Compound, Space group, Functional, Result
monoclinic GaCu₂Ba, "C2/m, #12", r²SCAN+SOC, volume of the conventional unit cell 179.5 Å³; number of formula units Z 2
monoclinic MgPd₅, "C2/m, #12", EAM (force field), conventional cell volume (Z = 2) 186.4 Å³
2H-AlCuO₂, "P6₃/mmc, #194", PET-OMAD-S+D3(BJ) (machine-learned potential), unit-cell volume (8 atoms) 77.68 Å³; volume per atom 9.710 Å³
orthorhombic CuIr₅Y₆, "Immm, #71", r2SCAN, unit cell volume (24 atoms) 480.7 Å³
SrPbSiO5, C2/c, r2SCAN, unit cell volume 439.7 Å³; number of formula units Z 4
rhombohedral Sn₂Ag₃Ni₃, "R3m, #160", PBE, cell volume (hexagonal axes) 388.1 Å³; number of atoms in the cell 24; volume per atom 16.17 Å³
CoNi4, R-3m, SevenNet-0 (machine-learned potential), "unit cell volume (hexagonal axes, Z = 3) 162.9 Å³"
ThBi2Te, Cmcm, vdW-DF-cx, cell volume (16 atoms) 509.8 Å³
orthorhombic Ga₄CoTh, "Cmcm, #63", r²SCAN+rVV10, cell volume V (24 atoms) 418.6 Å³
NiAs-type BeTe, P63/mmc, WC, unit cell volume (Z = 2) 75.33 Å³
hexagonal ZnRuNb, "P6₃/mmc, #194", vdW-DF-cx, unit cell volume (6 atoms) 88.75 Å³; volume per atom 14.79 Å³
monoclinic PrAs₂, "P2₁/c, #14", r2SCAN, cell volume V 295.6 Å³; number of formula units Z 4; volume per atom 24.63 Å³
Ba2Al2Te5, Pbca, r2SCAN, volume of the unit cell 2614 Å³; number of atoms in the cell 72; volume per atom 36.31 Å³
orthorhombic Co₂C, "Pbcn, #60", r²SCAN+rVV10, unit cell volume 105.6 Å³; number of atoms in the cell 12
orthorhombic Pt₄Nb₃Ta, "Fmm2, #42", PET-OMAD-S (machine-learned potential), unit cell volume 509.2 Å³; number of formula units Z 4; volume per atom 15.91 Å³
monoclinic Ta₂NbC₃, "C2/m, #12", PBEsol, volume of the unit cell (12 atoms) 131.6 Å³
tetragonal Rh₂MgSc₂, "P4/mbm, #127", r2SCAN, volume of the unit cell 180.5 Å³; number of atoms in the cell 10
La2NiZn, Amm2, HSE06, volume of the unit cell (8 atoms) 209.5 Å³
CaMn(CO3)2, R-3, r²SCAN+rVV10, "conventional cell volume (hexagonal axes, Z = 3) 330.9 Å³"
orthorhombic ZnMgO₂, "Pmc2₁, #26", PET-OMat-S (machine-learned potential), conventional cell volume (8 atoms) 98.46 Å³
β-Sb₂Te₃, "C2/m, #12", SevenNet-0+D3(BJ) (machine-learned potential), unit cell volume 612.4 Å³; number of atoms in the cell 20; volume per atom 30.62 Å³
orthorhombic GaSBr, "Pmn2₁, #31", MACE-MPA-0+D3(BJ) (machine-learned potential), unit cell volume 159.2 Å³; number of formula units Z 2
triclinic V₃Cr₅O₁₆, "P1, #1", r²SCAN+U, cell volume V (Z = 1) 234.5 Å³
α-B₆O, -, optB86b-vdW, "unit cell volume (hexagonal axes, Z = 6) 309.1 Å³"
tetragonal MoSi₂, "P4/mmm, #123", PBEsol, cell volume V (3 atoms) 46.77 Å³
monoclinic SnGe₃Si, "Cm, #8", r²SCANh, cell volume V 983.6 Å³; number of atoms in the cell 40; volume per atom 24.59 Å³
monoclinic Ga₃In₃P₅Sb, "Pm, #6", PET-OMat-S (machine-learned potential), cell volume 300.3 Å³; number of formula units Z 1
monoclinic HfHg₂F₆, "C2/c, #15", r²SCAN+rVV10, conventional cell volume (Z = 4) 560.5 Å³; volume per atom 15.57 Å³
Ti5Cu3Ga2, P3m1, r2SCAN, unit cell volume 152.6 Å³; number of atoms in the cell 10; volume per atom 15.26 Å³
Rb2MgHfO4, P2/m, r²SCAN+rVV10, unit-cell volume (8 atoms) 115.2 Å³; volume per atom 14.40 Å³
orthorhombic Sn₂Rh₂Sc, "Pmmn, #59", r2SCAN, unit cell volume 191.2 Å³; number of atoms in the cell 10; volume per atom 19.12 Å³
fcc Co, -, r2SCAN, cell volume 43.36 Å³; number of atoms in the cell 4